Q: What does r2SCAN+Gutzwiller give for C10 Ca3 Cr1 Fe4 Lu2 (space group Amm2)?
A: The m*/m$_{band}$ (Gutzwiller approximation) is 1.16 and the Gutzwiller rms local moment √⟨m_z²⟩ at the most magnetic site is 1.81 μB.

Q: What does r2SCAN+Gutzwiller give for C3 Sc2 V2 (space group C2/m)?
A: The m*/m$_{band}$ (Gutzwiller approximation) is 1.05 and the Gutzwiller rms local moment √⟨m_z²⟩ at the most magnetic site is 1.66 μB.